Simulation summary

Crystal; Space group; Theory; Result
AgCdCl3; P-31m; DFT-LDA; "unit cell volume 224.6 Å³; number of formula units Z 2"
WC-type vanadium nitride; -; r²SCAN; "unit cell volume (2 atoms) 16.98 Å³; volume per atom 8.490 Å³"
Rb2Ca2SbP; P4mm; r2SCAN+rVV10; unit cell volume (6 atoms) 217.5 Å³
tungsten; Im-3m; GGA-PBE; unit cell volume (2 atoms) 32.23 Å³
K2TaNbO6; Imm2; GGA-PBE; "cell volume V 264.9 Å³; number of atoms in the cell 20"
PbTiSr2O6; C2/m; GGA-PBEsol; "cell volume V (Z = 2) 263.1 Å³; volume per atom 13.16 Å³"
Hg4BeS3Te2; R3m; r2SCAN+D3(BJ); "unit cell volume (hexagonal axes) 803.7 Å³; number of formula units Z 3; volume per atom 26.79 Å³"
BaNaAs; F-43m; GGA-PBEsol; "unit cell volume 406.3 Å³; number of atoms in the cell 12; volume per atom 33.85 Å³"